Computed values

[r²SCAN+rVV10] Ca0.743Pb0.257Te (space group Fm-3m, No. 225), random alloy: cell volume per atom = 32.7 A^3/atom